First-principles data

DFT-r2SCAN run on RuPd [P4/nmm, no. 129] finished: average Ru Bader charge = 0.14 e, average Pd Bader charge = -0.14 e
DFT-r2SCAN run on Zr₃Pd₄Sb₄ [Pm, no. 6] finished: electron occupation of the 4d subshell per zirconium atom = 3.1, occupied Zr 4d band centre relative to EF = -2.51 eV, electron occupation of the 4d subshell per palladium atom = 9.3, occupied Pd 4d band centre relative to EF = -3.64 eV, electron occupation of the 5s subshell per antimony atom = 1.5, occupied Sb 5s band centre relative to EF = -10.27 eV
r²SCAN+rVV10 with HSE06 band edges run on MoTe₂ [P6̄m2, no. 187], Mo-site vacancy, Wyck. 2h, x/a = 1/3, y/b = 2/3, z/c = 0.32 (remark: further charges may be stable) finished: zero-phonon line for hole capture in charge state -1 = 0.74 eV, relaxation energy E_rel (hole capture, initial charge -1) = 0.10 eV, mean phonon energy of the q → q + 1 hole-capture transition with q = -1 = 12 meV, lower-bound estimate of the Huang–Rhys parameter S for hole trapping in charge state -1 = 8.7, classical activation energy for non-radiative capture of a hole by the defect with charge -1 = 1.02 eV, emission peak energy for radiative hole capture in charge state -1 = 0.64 eV
DFT-r2SCAN run on K2NaAg3(CN)6 [P-31m] finished: me* (∥ ab) = 0.48 m₀, electron effective mass along the c axis = 2.8 m₀
DFT-r2SCAN run on Ba₃Pd₉SbP₂ [P3̄m1, no. 164] finished: CIE L* = 67, colour parameter a* = -4, CIE 1976 b* coordinate = 0.00, CIELAB chroma = 4
DFT-r2SCAN run on Zr4CSb2P [P-3m1] finished: electron occupation of the 4d subshell per zirconium atom = 3.1, electron occupation of the 2p subshell per carbon atom = 3.3, occupied C 2p band centre relative to EF = -2.84 eV, electron occupation of the 5s subshell per antimony atom = 1.5, occupied Sb 5s band centre relative to EF = -9.54 eV, electron occupation of the 5p subshell per antimony atom = 3.6
MACE-MPA-0 (machine-learned potential) run on SrAlB₂O₆ [R3̄, no. 148] finished: volume per atom = 11.5 Å^3/atom
DFT-HSE06 run on 2H-WSe₂, Ga-for-W substitution (remark: further charges may be stable) finished: E_ZPL (electron capture, initial charge 0) = 0.93 eV, Franck–Condon shift for electron capture at charge 0 = 0.08 eV, vertical emission energy for radiative electron capture by the 0 state = 0.85 eV, 300 K emission peak width (FWHM) for capture of a CBM electron by the 0 charge state = 0.15 eV
PBE0-1/3 run on MgBeZn₄Se₆ [P3m1, no. 156] finished: calculated smallest direct gap = 3.985 eV
r²SCAN with HSE06 band edges run on Y2SiO5 [P21/c], P on Si's site, in the growth that favours it most (remark: further charges may be stable) finished: defect formation energy E^f for a mid-gap Fermi level = -0.45 eV
r²SCAN+rVV10 run on CrFe3As3 [C2/m] finished: volume per atom = 15.1 Å^3/atom
DFT-r2SCAN run on Au₆ZnAl [P6̄m2, no. 187] finished: 400–700 nm absorption cross section per volume of a sphere in water in the small-particle limit = 27 μm²/μm³, 700–1350 nm absorption cross section per volume of a sphere in water in the small-particle limit = 1.6 μm²/μm³
DFT-HSE06 run on Rb3SmHo2Te6 [C2/m] (remark: 4f levels left out) finished: calculated electronic band gap = 1.93 eV
r²SCAN+rVV10 with HSE06 band edges run on γ-GaSe, P-for-Se substitution, 3a position with (x, y, z) = (0, 0, 0.48) finished: (0/−) defect level above the top of the valence band = 0.06 eV, (0/−) defect level below the bottom of the conduction band = 1.78 eV
DFT-r2SCAN run on ordered Hg₀.₂₅Zn₀.₇₅S [P4̄3m, no. 215] (remark: signs depend on the cell's orientation) finished: ionic Pockels tensor component r41^ion = -2.08 pm/V
DFT-HSE06 run on Ag₂Ru₂O₇ [C2/m, no. 12] finished: maximum magnitude of the atomic-sphere moment μ(Ru) = 0.74 μB, maximum magnitude of the atomic-sphere moment μ(O) = 0.18 μB
r²SCAN+D3(BJ) run on Zr3PtSe8 [P-3m1], at 6 GPa (remark: without LO-TO splitting) finished: highest optical phonon frequency at Γ = 286 cm-1
DFT-r2SCAN run on Mg3Y4Ga [P4/mmm], +4.5% biaxial strain in the (001) plane, other dimensions held finished: average distance from each atom to its closest neighbor = 3.314 Å, min. Mg–1NN distance = 3.354 Å, longest Mg–X distance (X = first-shell neighbor) = 3.896 Å
DFT-r2SCAN run on CaIr₃Ge₇ [R3̄c, no. 167] finished: ρλ along the worst axis = 57.4 ×10⁻¹⁶ Ω m²
r²SCAN with HSE06 band edges run on olivine-type Mg₂SiS₄, S-site vacancy, Wyckoff 8d, x = 0.17, y = 0.52, z = 0.25 (remark: further charges may be stable) finished: (2+/+) defect level above the top of the valence band = 1.38 eV, (2+/+) defect level below the bottom of the conduction band = 2.65 eV, (+/0) defect level above the top of the valence band = 1.73 eV, (+/0) defect level below the bottom of the conduction band = 2.30 eV
r²SCAN+U run on Rb4PbCu3F12 [Im-3m] finished: electron occupation of the 3d subshell per copper atom = 9.1, Cu 3d-band center vs. VBM (occupied states) = -3.60 eV, electron occupation of the 2p subshell per fluorine atom = 5.7, F 2p-band center vs. VBM (occupied states) = -3.35 eV
HSE06 + SOC run on SrMgBiF [P4/nmm, no. 129], hole carriers finished: Seebeck coefficient S at T = 300 K and doping concentration 1e+18 cm⁻³ = 442 uV/K, Seebeck coefficient S at T = 300 K and doping concentration 1e+19 cm⁻³ = 245 uV/K, Seebeck coefficient S at T = 300 K and doping concentration 1e+20 cm⁻³ = 68 uV/K, Seebeck coefficient S at T = 300 K and doping concentration 1e+21 cm⁻³ = 51 uV/K
AM05 run on pyrite-type RuSe₂(001) slab, 9.0-Å-thick slab finished: CBM depth below vacuum = 4.17 eV
r²SCAN+rVV10 run on ordered HgSn₀.₅Si₀.₅As₂ [I4̄, no. 82] finished: single-axis rms displacement u_rms (Hg, 0 K) = 0.047 Å, single-axis rms displacement u_rms (Sn, 0 K) = 0.040 Å, single-axis rms displacement u_rms (Si, 0 K) = 0.050 Å, single-axis rms displacement u_rms (As, 0 K) = 0.044 Å
DFT-r2SCAN run on RhIr₂Pd [R3̄m, no. 166] finished: modulus of elasticity in shear = 153 GPa, Young's modulus = 392 GPa, Poisson ratio = 0.28, volumetric mass density = 17.3 g/cm3, bulk modulus = 301 GPa, elastic anisotropy (universal index) = 0.34
r²SCAN+rVV10 run on ordered Cs₀.₅Rb₀.₅Cu₂F₆(101) slab [I4̄m2, no. 119] finished: surface energy σ = 0.51 J/m2
DFT-r2SCAN run on Sr2Cu4AlSi [P-3m1] finished: average Sr Bader charge = 1.35 e, average Cu Bader charge = -0.84 e, average Al Bader charge = 1.25 e, average Si Bader charge = -0.58 e
r²SCAN+U run on MgMnVO4 [C2221] finished: average Mg Bader charge = 1.76 e, average Mn Bader charge = 1.53 e, average V Bader charge = 2.20 e, average O Bader charge = -1.37 e
DFT-r2SCAN run on Ca₃YRhO₆ [R3̄c, no. 167] finished: highest polar LO phonon frequency = 638 cm-1
DFT-r2SCAN run on LaLuO3 [Pnma], (001) surface, ending in 2 O over O finished: surface energy σ = 1.31 J/m2
DFT-r2SCAN run on Sc5Ni2Ag [I4/mcm] finished: volume per atom = 19.4 Å^3/atom
r²SCAN+rVV10 run on Au2SnF8 [P-1], at 300 K finished: third-order force as a percentage of the second-order force for classical thermal displacements = 18, four-phonon scattering as a percentage of all scattering of heat-carrying phonons = 23, percentage of lattice thermal conductivity from wave-like tunnelling = 13